Calculated properties

At the r²SCAN level, intermetallic TiCoRuZn (F-43m, No. 216) shows a states at the Fermi level per eV per atom of its element (Ti 3d) of 0.87, a states at the Fermi level per eV per atom of its element (Co 3d) of 1.08, a states at the Fermi level per eV per atom of its element (Ru 4d) of 0.70 and a states at the Fermi level per eV per atom of its element (Zn 3d) of 0.032. According to r2SCAN+rVV10, CsK2Ag2Cl7 (I4/mmm) has a states at the Fermi level per eV per atom of its element (Ag 4d) of 0.38 and a states at the Fermi level per eV per atom of its element (Cl 3p) of 0.20. At the r²SCAN level, Mg2Co (Fddd) shows a states at the Fermi level per eV per atom of its element (Co 3d) of 0.32. According to r²SCAN, InCr<sub>2</sub>S<sub>4</sub> (indium chromium sulfide) (Fd-3m, No. 227) has a states at the Fermi level per eV per atom of its element (In 5s) of 0.13, a states at the Fermi level per eV per atom of its element (In 5p) of 0.15, a states at the Fermi level per eV per atom of its element (Cr 3d) of 0.57 and a states at the Fermi level per eV per atom of its element (S 3p) of 0.13. According to r²SCAN, Nb<sub>4</sub>SnGeC<sub>2</sub> (P-6m2, No. 187) has a states at the Fermi level per eV per atom of its element (Nb 4d) of 0.75, a states at the Fermi level per eV per atom of its element (Sn 5s) of 0.050, a states at the Fermi level per eV per atom of its element (Sn 5p) of 0.22, a states at the Fermi level per eV per atom of its element (Ge 4s) of 0.033, a states at the Fermi level per eV per atom of its element (Ge 4p) of 0.29 and a states at the Fermi level per eV per atom of its element (C 2p) of 0.10. At the r2SCAN+rVV10 level, Fr<sub>2</sub>PdP (francium palladium phosphide) (Amm2, No. 38) shows a states at the Fermi level per eV per atom of its element (Pd 4d) of 0.43 and a states at the Fermi level per eV per atom of its element (P 3p) of 0.78. According to r2SCAN+rVV10, intermetallic La<sub>8</sub>GaBi<sub>5</sub> (I-4, No. 82) has a states at the Fermi level per eV per atom of its element (La 5d) of 1.00, a states at the Fermi level per eV per atom of its element (La 4f) of 0.095, a states at the Fermi level per eV per atom of its element (Ga 4s) of 0.008, a states at the Fermi level per eV per atom of its element (Ga 4p) of 0.23, a states at the Fermi level per eV per atom of its element (Bi 6s) of 0.008 and a states at the Fermi level per eV per atom of its element (Bi 6p) of 0.12. At the r²SCAN level, ScMn<sub>6</sub>AlGe<sub>5</sub> (scandium manganese aluminum germanide) (P-6m2, No. 187) shows a states at the Fermi level per eV per atom of its element (Sc 3d) of 0.60, a states at the Fermi level per eV per atom of its element (Mn 3d) of 0.60, a states at the Fermi level per eV per atom of its element (Al 3p) of 0.13, a states at the Fermi level per eV per atom of its element (Ge 4s) of 0.019 and a states at the Fermi level per eV per atom of its element (Ge 4p) of 0.20. According to r²SCAN, intermetallic Hf<sub>2</sub>Pt<sub>2</sub>Au (P4/mbm, No. 127) has a states at the Fermi level per eV per atom of its element (Hf 5d) of 0.81, a states at the Fermi level per eV per atom of its element (Pt 5d) of 0.17 and a states at the Fermi level per eV per atom of its element (Au 5d) of 0.13. At the r²SCAN level, Pd8AgZn2 (C2/m) shows a states at the Fermi level per eV per atom of its element (Pd 4d) of 0.70, a states at the Fermi level per eV per atom of its element (Ag 4d) of 0.089 and a states at the Fermi level per eV per atom of its element (Zn 3d) of 0.006. According to r²SCAN, intermetallic Hf<sub>4</sub>RhGa (I422, No. 97) has a states at the Fermi level per eV per atom of its element (Hf 5d) of 0.60, a states at the Fermi level per eV per atom of its element (Rh 4d) of 0.32, a states at the Fermi level per eV per atom of its element (Ga 4s) of 0.034 and a states at the Fermi level per eV per atom of its element (Ga 4p) of 0.19. At the r²SCAN level, CoAuZn6 (P4/mmm) shows a states at the Fermi level per eV per atom of its element (Co 3d) of 0.71, a states at the Fermi level per eV per atom of its element (Au 5d) of 0.033 and a states at the Fermi level per eV per atom of its element (Zn 3d) of 0.004. At the r²SCAN level, Y2Mg2Ag (I4/mmm) shows a states at the Fermi level per eV per atom of its element (Y 4d) of 0.95 and a states at the Fermi level per eV per atom of its element (Ag 4d) of 0.069. According to r²SCAN, SrPdCuAs<sub>2</sub> (strontium palladium copper arsenide) (P4/nmm, No. 129) has a states at the Fermi level per eV per atom of its element (Sr 4d) of 0.15, a states at the Fermi level per eV per atom of its element (Pd 4d) of 0.25, a states at the Fermi level per eV per atom of its element (Cu 3d) of 0.14, a states at the Fermi level per eV per atom of its element (As 4s) of 0.022 and a states at the Fermi level per eV per atom of its element (As 4p) of 0.37. According to r²SCAN, CrPd4Cu3 (P4/mmm) has a states at the Fermi level per eV per atom of its element (Cr 3d) of 1.30, a states at the Fermi level per eV per atom of its element (Pd 4d) of 0.33 and a states at the Fermi level per eV per atom of its element (Cu 3d) of 0.18. According to r²SCAN, Ag5TeO4 (C2/m) has a states at the Fermi level per eV per atom of its element (Ag 4d) of 0.026, a states at the Fermi level per eV per atom of its element (Te 5s) of 0.035, a states at the Fermi level per eV per atom of its element (Te 5p) of 0.005 and a states at the Fermi level per eV per atom of its element (O 2p) of 0.031.